Simulation summary

Q: What does r2SCAN meta-GGA give for ZnIn2SnP4 [I-4]?
A: The modulus of rigidity is 39 GPa and the modulus of elasticity is 98 GPa.

Q: What does r2SCAN meta-GGA give for Na2Cu5Si4O14 [P-1]?
A: The modulus of rigidity is 39.4 GPa, the modulus of elasticity is 97.6 GPa, the ν is 0.24, the mass per unit volume is 3.88 g cm⁻³, the bulk modulus (K) is 26.4 GPa and the universal elastic anisotropy (A_U) is 7.6.

Q: What does r2SCAN+U give for Ba2CrO4 [P2_1/c]?
A: The modulus of rigidity is 29.3 GPa, the modulus of elasticity is 76.7 GPa, the ν is 0.31, the mass per unit volume is 5.44 g cm⁻³, the bulk modulus (K) is 61.7 GPa and the universal elastic anisotropy (A_U) is 1.3.

Task: estimate the r2SCAN+rVV10 result for KNdTe2 [R-3m].
Answer: modulus of rigidity 19.0 GPa, modulus of elasticity 47.1 GPa, ν 0.24, mass per unit volume 4.94 g cm⁻³, bulk modulus (K) 30.1 GPa and universal elastic anisotropy (A_U) 0.98

Q: What does r2SCAN meta-GGA give for Sr2MgAl3 [R-3m]?
A: The modulus of rigidity is 34.7 GPa, the modulus of elasticity is 82.4 GPa, the ν is 0.19, the mass per unit volume is 3.09 g cm⁻³, the bulk modulus (K) is 44.0 GPa and the universal elastic anisotropy (A_U) is 0.05.

Task: estimate the r2SCAN+U result for Fe3V2W(PO4)6 [R3].
Answer: modulus of rigidity 62.2 GPa, modulus of elasticity 163 GPa, ν 0.31, mass per unit volume 3.85 g cm⁻³, bulk modulus (K) 140 GPa and universal elastic anisotropy (A_U) 0.08

Q: What does r2SCAN meta-GGA give for ReFe15P64 [C2]?
A: The modulus of rigidity is 127 GPa and the modulus of elasticity is 295 GPa.

Q: What does r2SCAN meta-GGA give for SrCa4Mg [P4/mmm]?
A: The modulus of rigidity is 10.3 GPa, the modulus of elasticity is 26.1 GPa, the ν is 0.26, the mass per unit volume is 1.82 g cm⁻³, the bulk modulus (K) is 18.5 GPa and the universal elastic anisotropy (A_U) is 1.8.

Q: What does r2SCAN+rVV10 give for BiInSe2 [P6_3/mmc]?
A: The modulus of rigidity is 19 GPa and the modulus of elasticity is 49 GPa.

Q: What does r2SCAN meta-GGA give for RbEu(SeO4)2 [C2/m]?
A: The modulus of rigidity is 11.1 GPa, the modulus of elasticity is 27.7 GPa, the ν is 0.24, the mass per unit volume is 3.89 g cm⁻³, the bulk modulus (K) is 13.6 GPa and the universal elastic anisotropy (A_U) is 1.8.

Q: What does DFT (PBEsol) give for ScZr3N [Pm-3m]?
A: The modulus of rigidity is 69 GPa and the modulus of elasticity is 177 GPa.

Q: What does r2SCAN meta-GGA give for manganese(II) tungstate [P2/c]?
A: The modulus of rigidity is 56 GPa and the modulus of elasticity is 149 GPa.